Computed values

When trigonal AlBN2 [P3m1] (-0.75% uniaxial strain along [1-100]) is calculated with PBE, the volume is 8.3 Å³ per atom. When tetragonal intermetallic LiIn3 [I4/mmm] is calculated with r2SCAN, the energy of formation is -0.19 eV per atom. We ran r2SCAN on ThPtSn [F-43m] and found that its static permittivity is 24.4. When hexagonal intermetallic TmMn6Sn6 [P6/mmm] is calculated with r2SCAN, the density is 8.09 g/cm³, the energy above competing phases is 0 meV/atom and the states at Fermi level is 0.51 per eV per atom. We ran HSE06 on BaBe2P2 [I4/mmm] and found that its energy of formation is -0.83 eV per atom. When hexagonal HfAs (hafnium arsenide) [P6_3/mmc] is calculated with r2SCAN, the resistivity at 300 K of a square wire 8 nm wide in r2SCAN is 28.6 μΩ cm. When orthorhombic cobalt(III) oxide hydroxide [Pmn2_1] is calculated with r2SCAN, of the electrons alone, the refractive index is 2.942 and the birefringence is 0.190. When tetragonal CaIrSi3 (calcium iridium silicide) [I4mm] is calculated with PET-OMAD, quasi-harmonic to first order (on a structure that the potential relaxed and DFT didn't), the mean linear thermal expansion at 300 K by a learned potential is 14.7 10⁻⁶/K, the mean linear thermal expansion from 300 to 1000 K by a learned potential is 15.8 10⁻⁶/K, the mean Grüneisen parameter at 300 K by a learned potential is 2.19, the thermal expansion along a at 300 K by a learned potential is 17.6 10⁻⁶/K, the thermal expansion along b at 300 K by a learned potential is 17.6 10⁻⁶/K and the thermal expansion along c at 300 K by a learned potential is 9.0 10⁻⁶/K.